crystal, space group, theory, remark, result
Fe2Pd3Ni7, Cmmm, PET-OMat-S (machine-learned potential), -, unit-cell volume 292.1 Å³; number of atoms in the cell 24; volume per atom 12.17 Å³
tetragonal Fe-Ni-Rh-Ga compound Fe₆NiRh₄Ga, I-4m2, r2SCAN, -, unit cell volume (24 atoms) 307.4 Å³
monoclinic Cs-Ag compound Cs₇Ag₄, C2/m, PBEsol, -, unit cell volume 1654 Å³; number of formula units Z 2; volume per atom 75.20 Å³
orthorhombic Al₂O₃ (aluminum(III) oxide), Pbcn, SevenNet-l3i5+D3(BJ) (machine-learned potential), -, unit cell volume (20 atoms) 168.0 Å³
trigonal PbClI, P3m1, rVV10, -, cell volume V 109.2 Å³; number of formula units Z 1
HfTaS2Se2, P-3m1, r²SCAN+rVV10, -, unit cell volume (Z = 1) 133.4 Å³; volume per atom 22.23 Å³
cubic caesium lead chloride, Pm-3m, r²SCAN+rVV10, -, unit-cell volume (5 atoms) 178.2 Å³; volume per atom 35.63 Å³
trigonal S (elemental sulfur), P3₁21, PBE+D3(BJ), doubtful, unit-cell volume (3 atoms) 71.50 Å³; volume per atom 23.83 Å³
orthorhombic MgSiAs₂ (magnesium silicon arsenide), Pna2₁, r2SCAN, -, unit cell volume (Z = 4) 376.0 Å³
tetragonal Ir-Pt compound Ir₃Pt, I4/mmm, PET-MAD-S 1.6 (machine-learned potential), -, cell volume (Z = 2) 115.7 Å³
VNi2Pb, Fm-3m, PBE, -, unit cell volume 235.1 Å³; number of formula units Z 4; volume per atom 14.70 Å³
Sr2GaNbN4, P4mm, PBEsol, -, cell volume V 118.8 Å³; number of atoms in the cell 8; volume per atom 14.85 Å³
Nd8AlCr7O24, P-1, r²SCAN+U, -, unit cell volume 457.6 Å³; number of formula units Z 1
cubic Ho-Cu-Cd compound HoCu₄Cd, F-43m, r2SCAN, -, cell volume 361.0 Å³; number of formula units Z 4; volume per atom 15.04 Å³
hexagonal BaTe (barium monotelluride), P6₃/mmc, r²SCAN+rVV10, -, volume of the conventional unit cell (Z = 4) 347.5 Å³
cubic Zr-Au-In compound ZrAuIn, F-43m, r2SCAN, -, volume of the unit cell (12 atoms) 270.5 Å³
hexagonal diamond Si, P63/mmc, PW91, -, unit cell volume (4 atoms) 81.70 Å³
HfTiN2S, I4mm, HISS+SOC, -, volume of the unit cell (10 atoms) 180.1 Å³; volume per atom 18.01 Å³
SnGe3Se4, P3m1, BEEF-vdW, doubtful: it relaxed to a cell whose proportions differ from the given one's by over 8%, volume of the conventional unit cell 241.0 Å³; number of atoms in the cell 8; volume per atom 30.13 Å³
monoclinic tricadmium tellurate, -, r2SCAN, -, volume of the unit cell (Z = 2) 251.0 Å³
w-aluminium nitride, -, HSE06, -, cell volume 41.48 Å³; number of formula units Z 2
rhombohedral Zr₃TeSe₂, R32, r²SCAN+rVV10, -, cell volume (hexagonal axes) 384.2 Å³; number of atoms in the cell 18; volume per atom 21.34 Å³
Ca2Zn5O7, R3m, MACE-MPA-0 (machine-learned potential), -, "unit-cell volume (hexagonal axes, Z = 3) 587.1 Å³"
AlSbO3, Pm-3m, PBEsol+D3(BJ), -, volume of the unit cell (Z = 1) 50.36 Å³